Task: estimate the r2SCAN result for Cu at infinite dilution in cubic C3NTa4 [Pm-3m, no. 221] (remark: it replaces Ta; with a chemical potential of -1.38 eV for the replaced atom).
Answer: heat of solution from its element 1.36 eV

Q: What does r2SCAN+rVV10 give for orthorhombic CuRbSe4Sm2 [Cmcm, no. 63]?
A: The electron mass (along a) is 0.28 m_e, the electron mass (along b) is 0.95 m_e and the electron mass (along c) is 2.1 m_e.

Task: estimate the HSE06 result for holes in the valence band of β-thulium disilicate.
Answer: highest power factor over relaxation time (300 K) 13 ×10¹⁰ W/(m K² s), highest power factor over relaxation time (600 K) 24 ×10¹⁰ W/(m K² s) and highest power factor over relaxation time (900 K) 27 ×10¹⁰ W/(m K² s)

Task: estimate the r2SCAN+rVV10 result for cubic antiperovskite Na3OCl (100) with a β-Zr2N2S (0001) overlayer.
Answer: work of separation 1.32 J/m², shortest distance across 2.06 Å and interface dipole 2.31 eV

Task: estimate the r2SCAN+rVV10 shifted to the HSE06 gap result for trigonal Cl6PbPmRb [P-31c, no. 163] (remark: 4f levels left out).
Answer: onset of direct absorption at 1 per μm 5.70 eV, calculated onset above band gap 0.04 eV, onset of direct absorption at 10 per μm 5.70 eV, direct absorption at 589 nm 0.00 per μm and efficiency of an ideal solar cell 0.5 μm thick by direct absorption 0.0 %

Task: estimate the r2SCAN result for trigonal Ge2Nb3Ru3Si [P31m, no. 157].
Answer: mean Bader basin volume (Nb) 13.9 Å³, mean Bader basin volume (Ru) 16.9 Å³, mean Bader basin volume (Ge) 16.3 Å³ and mean Bader basin volume (Si) 11.5 Å³

Q: What does HSE06 + spin-orbit coupling give for electrons in KNa2BN2 [I4/mmm]?
A: The highest power factor over relaxation time (300 K) is 2.8 ×10¹⁰ W/(m K² s), the highest power factor over relaxation time (600 K) is 7.8 ×10¹⁰ W/(m K² s) and the highest power factor over relaxation time (900 K) is 14 ×10¹⁰ W/(m K² s).

Q: What does r2SCAN give for Ta4ZnB [P4/mcc]?
A: The states at the Fermi level per eV per atom of its element (Ta 5d) is 0.61, the states at the Fermi level per eV per atom of its element (Zn 3d) is 0.031 and the states at the Fermi level per eV per atom of its element (B 2p) is 0.086.